DFT results

Task: estimate the derived from AMSET without the carriers' screening of phonons (r²SCAN's bands fitted to HSE06's, with spin-orbit coupling), and from the phonons' Boltzmann equation (r²SCAN) result for columbite-type V$_2$MgO$_6$ (No. 60).
Answer: peak figure of merit with electrons at 900 K for the lattice scaled from 300 K 0.0451